First-principles data

Compound & Symmetry & Case & Method & Result \\
\hline
InCrO3 & Pnma & - & r2SCAN+U & ρ$_{calc}$ 6.78 g/cc; energy above the convex hull of competing phases 39 meV atom⁻¹ \\
CaMgAu$_{6}$ & Pmm2, #25 & - & r2SCAN & reflectance at 450 nm 58 %; reflectance at 550 nm 75 %; reflectance at 633 nm 80 %; reflectance at 650 nm 80 % \\
Ba$_{2}$SnBi$_{3}$ & Pnma, #62 & tin-119 Mössbauer spectra & r2SCAN+rVV10 & tin isomer shift referenced to SnO$_{2}$ or CaSnO$_{3}$ 2.50 mm/s; Sn quadrupole splitting 0.91 mm/s; V$_{zz}$ at the Sn nucleus -10.9 ×10²¹ V/m²; EFG asymmetry parameter η at the Sn site 0.22 \\
La$_{2}$CoNi & P$\bar{6}$m2, #187 & (2,2) superlattice & PBEsol & ρ$_{calc}$ 7.608 g/cc; mean distance to the closest neighbouring atom 2.640 angstrom; unit cell dimension a 4.522 angstrom; unit-cell parameter c 9.745 angstrom; average distance between Co and its 2 nearest neighbours 2.415 angstrom; average distance between Ni and its 2 nearest neighbours 2.458 angstrom \\
C$_{7}$H$_{5}$ClN$_{2}$O$_{2}$ & P$\bar{1}$, #2 & - & r2SCAN+rVV10 shifted to the HSE06 gap & E$_{onset}$ (direct absorption, α = 1/μm) 3.34 eV; theoretical absorption onset energy minus bandgap 0.27 eV; E$_{onset}$ (direct absorption, α = 10/μm) 3.59 eV; coefficient of direct absorption for 589 nm light 0.00 per μm; maximum theoretical PV efficiency for a 0.5-micrometer-thick absorber (direct absorption only) 1.9 % \\
BaGd$_{2}$O$_{4}$ & Fd$\bar{3}$m, #227 & (100) facet, outermost layer a half-occupied layer of Ba, subsurface 2 O, from the bulk band edges & HSE06 & surface ionization potential (IP) 4.84 eV \\
K$_{2}$BiF$_{8}$ & C2/m, #12 & - & r2SCAN shifted to the HSE06 gap & E$_{onset}$ (direct absorption, α = 1/μm) 4.09 eV; theoretical absorption onset energy minus bandgap 0.25 eV; E$_{onset}$ (direct absorption, α = 10/μm) 4.76 eV; coefficient of direct absorption for 589 nm light 0.00 per μm; maximum theoretical PV efficiency for a 0.5-micrometer-thick absorber (direct absorption only) 0.0 % \\
Rh$_{2}$CrGe & I4/mmm, #139 & - & r2SCAN & C$_{11}$ 289 GPa; C$_{12}$ 169 GPa; C$_{13}$ 169 GPa; C$_{33}$ 322 GPa; C$_{44}$ 119 GPa; C$_{66}$ 145 GPa \\
HgP$_{2}$ & P6$_{3}$/mmc, #194 & under biaxial strain of +2% in the (0001) plane & rev-vdW-DF2 & V/N 23.3 Å³ per atom \\
GdAmV$_{2}$O$_{8}$ & I$\bar{4}$m2, #119 & - & r2SCAN & V/N 14.0 Å³ per atom \\
CrNi$_{5}$Sb & P4/mmm, #123 & - & r2SCAN & absolute value of the nuclear quadrupole coupling constant of antimony 122 MHz; max. NQR freq. (Sb) 36.7 MHz \\
C14H14N4S2 & P21/c & - & r2SCAN+rVV10 & electron effective mass m$_{e}$* along the b direction 1.5 mₑ; electron mass in a direction 12° away from the perpendicular to the b–c plane 1.5 mₑ; electron effective mass at 12° from the c axis 2.5 mₑ \\